First-principles data

At the r2SCAN level, Nb on Ge's site in amorphous GeO2 (mean over sites) (remark: the same calculation in HSE06 failed its lab check; a learned potential made the glass) shows a (1+/0) level relative to the valence band maximum of 3.60 eV, a (0/1-) level relative to the valence band maximum of 3.52 eV and a (1+/1-) level relative to the valence band maximum of 3.56 eV. According to r2SCAN with HSE06 band edges, Ti vacancy in Ti2FePtSb2 (I-42d) has a (2-/3-) level relative to the valence band maximum of 0.97 eV and a (2-/3-) level's depth below the conduction band minimum of 0.63 eV. According to HSE06, a tellurium self-interstitial (Te<sub>i</sub>) in tetragonal AgInTe<sub>2</sub> (#122) has a (1+/0) level relative to the valence band maximum of 0.12 eV and a (1+/0) level's depth below the conduction band minimum of 0.87 eV. According to r2SCAN with HSE06 band edges, a vanadium substitutional on magnesium in hexagonal La<sub>3</sub>MgAlS<sub>7</sub> (#173) (remark: further charges may be stable) has a (2+/1+) level relative to the valence band maximum of 0.47 eV, a (2+/1+) level's depth below the conduction band minimum of 2.90 eV, a (1+/0) level relative to the valence band maximum of 1.34 eV and a (1+/0) level's depth below the conduction band minimum of 2.03 eV. According to DD-RSH-CAM, the magnesium vacancy (VMg) in tetragonal MgHgSi<sub>2</sub>P<sub>4</sub> (#82) (remark: further charges may be stable) has a (4+/3+) level relative to the valence band maximum of 0.33 eV, a (4+/3+) level's depth below the conduction band minimum of 1.90 eV, a (3+/1-) level relative to the valence band maximum of 0.51 eV, a (3+/1-) level's depth below the conduction band minimum of 1.72 eV, a (1-/2-) level relative to the valence band maximum of 0.84 eV and a (1-/2-) level's depth below the conduction band minimum of 1.39 eV. At the r2SCAN with HSE06 band edges level, a chlorine substitutional on oxygen (ClO) in tetragonal BaZrO<sub>3</sub> (#140) (position 4a, x/a = 0, y/b = 0, z/c = 0.25) (remark: further charges may be stable) shows a (1+/0) level relative to the valence band maximum of 4.70 eV and a (1+/0) level's depth below the conduction band minimum of 0.00 eV. At the r2SCAN with HSE06 band edges level, the gold vacancy (VAu) in orthorhombic Ba<sub>4</sub>AgAuO<sub>6</sub> (#63) shows a (1-/2-) level relative to the valence band maximum of 1.50 eV, a (1-/2-) level's depth below the conduction band minimum of 1.56 eV, a (2-/3-) level relative to the valence band maximum of 1.64 eV and a (2-/3-) level's depth below the conduction band minimum of 1.43 eV. According to DD-RSH-CAM, interstitial H in TiSnO4 (Cm) (remark: further charges may be stable) has a (1+/0) level relative to the valence band maximum of 3.43 eV.